{"compound": "columbite calcium metaniobate", "method": "HSE06 hybrid DFT", "theoretical min. direct gap [eV]": 5.35}
{"compound": "stranskiite (CuZn2(AsO4)2)", "method": "r2SCAN meta-GGA", "theoretical min. direct gap [eV]": 1.84}
{"compound": "UO2(SO4)", "space_group": "P31", "method": "r2SCAN meta-GGA", "theoretical min. direct gap [eV]": 2.70}
{"compound": "TlAsS3", "space_group": "P21/c", "method": "r2SCAN meta-GGA", "theoretical min. direct gap [eV]": 1.21}
{"compound": "orthorhombic ZrSnSe4", "space_group": "Cmc21, No. 36", "method": "HSE06 hybrid DFT", "theoretical min. direct gap [eV]": 1.08}
{"compound": "rhombohedral rubidium hexafluorobismuthate", "space_group": "R-3, No. 148", "method": "HSE06 hybrid DFT", "theoretical min. direct gap [eV]": 5.93, "density [g/cm^3]": 3.08}
{"compound": "orthorhombic La3AlS6", "space_group": "Pnn2, No. 34", "method": "HSE06 hybrid DFT", "theoretical min. direct gap [eV]": 1.69}
{"compound": "orthorhombic Al3AsSe2S", "space_group": "Amm2, No. 38", "method": "HSE06 hybrid DFT", "theoretical min. direct gap [eV]": 2.90}
{"compound": "trigonal SrEu(CO3)2", "space_group": "P3m1, No. 156", "method": "r2SCAN+rVV10", "theoretical min. direct gap [eV]": 0.61}
{"compound": "monoclinic K2MgSiS4", "space_group": "C2, No. 5", "method": "HSE06 hybrid DFT", "theoretical min. direct gap [eV]": 4.30}
{"compound": "trigonal KLaTe2", "space_group": "P-3m1, No. 164", "method": "HSE06 hybrid DFT", "theoretical min. direct gap [eV]": 2.81}
{"compound": "rhombohedral Co4As3P9", "space_group": "R3, No. 146", "method": "HSE06 hybrid DFT", "theoretical min. direct gap [eV]": 0.70}
{"compound": "cubic K3TaS4", "space_group": "I-43m, No. 217", "method": "HSE06 hybrid DFT", "theoretical min. direct gap [eV]": 3.48}
{"compound": "orthorhombic thallium(I) hydroxide", "space_group": "Cmc21, No. 36", "measured": "TlOH (phase not stated): density 7.44 g/cm³ (298 K)", "method": "HSE06+D3", "theoretical min. direct gap [eV]": 1.90, "density [g/cm^3]": 7.24, "signed distance to the hull of all other phases (positive above) [meV atom⁻¹]": 28}
{"compound": "trigonal Ge2As2Te5", "space_group": "P-3m1, No. 164", "method": "HSE06 hybrid DFT", "theoretical min. direct gap [eV]": 0.60, "theoretical band gap in the presence of spin-orbit coupling [eV]": 0.30}
{"compound": "orthorhombic scandium oxyfluoride", "space_group": "Pca21, No. 29", "method": "r2SCAN meta-GGA", "theoretical min. direct gap [eV]": 5.10}